First-principles data

[PBE] In₂Ga₂NAs₃ (R3m, No. 160): cell volume V (hexagonal axes) = 553.8 Å³, number of atoms in the cell = 24, volume per atom = 23.08 Å³
[PBEsol] CuAl3 (Pmmn): cell volume V = 117.4 Å³, number of atoms in the cell = 8
[PBEsol] Cd2SnS4 (I-42m): cell volume V (14 atoms) = 360.7 Å³
[PBEsol] Mo₃CoPt₂Ni₂ intermetallic (Pmmm, No. 47): cell volume V (Z = 1) = 106.1 Å³
[PBEsol] thiospinel CuV₂S₄: cell volume V (56 atoms) = 900.5 Å³
[PBE] MgCd₂S₂Se (P3m1, No. 156): cell volume V (Z = 1) = 157.8 Å³
[r2SCAN] MgAg₂Sn intermetallic (Fm3̄m, No. 225): cell volume V (16 atoms) = 311.5 Å³
[LDA] Zr₂CN (Pmma, No. 51): cell volume V = 96.17 Å³, number of formula units Z = 2
[r2SCAN+rVV10] cesium lead mercury fluoride Cs₂PbHgF₆ (Fm3̄m, No. 225): cell volume V = 817.6 Å³, number of atoms in the cell = 40
[r2SCAN+SOC] MgScAu (P-62m): cell volume V = 179.3 Å³, number of atoms in the cell = 9, volume per atom = 19.92 Å³
[r2SCAN] LiFeS2 (Cm): cell volume V = 317.1 Å³, number of atoms in the cell = 16
[r2SCAN+rVV10] CdSb₂S₃I₂ (C2/m, No. 12): cell volume V = 946.9 Å³, number of atoms in the cell = 32
[PBEsol] Zn₂Ga₂Al₃ intermetallic (C2/m, No. 12): cell volume V (14 atoms) = 223.5 Å³, volume per atom = 15.96 Å³
[HSE06] Ca2MnTeO6 (P21/c): cell volume V = 243.0 Å³, number of atoms in the cell = 20
[r2SCAN] MgHf₃Mo intermetallic (Pm3̄m, No. 221): cell volume V = 308.9 Å³, number of formula units Z = 3
[r2SCAN+U] rutile manganese(II) fluoride: cell volume V = 79.26 Å³, number of formula units Z = 2, volume per atom = 13.21 Å³